Simulation summary

Formula	Theory	CBM energy minus n-type Fermi-level pinning energy [eV]
beta-Cu2HgI4	the study of doping limits (r2SCAN+rVV10, against HSE06's band edges)	0.97